Simulation summary

Q: What does r²SCAN give for Sb4P3Se in Pm?
A: The volume of the conventional unit cell (Z = 1) is 197.8 Å³.

Q: What does r²SCAN give for CaGaSi (calcium gallium silicide) in I41md, tetragonal?
A: The cell volume is 253.2 Å³ and the number of atoms in the cell is 12.